Within r2SCAN, tritin tetroxide [Pnma] is found to have a unit cell volume (Z = 4) of 575.7 Å³ and a volume per atom of 20.56 Å³.

MoTe₂O₇ [P2₁/c] was studied in r2SCAN+rVV10, where its cell volume (40 atoms) equals 574.0 Å³.

Within r2SCAN, Dy₂CuGe₂O₈ [Cm] is found to have a cell volume of 615.7 Å³ and a number of atoms in the cell of 52.

Ti₆N [P3̄1m] was studied in r2SCAN+rVV10, where its volume of the conventional unit cell (7 atoms) equals 106.9 Å³ and its volume per atom equals 15.27 Å³.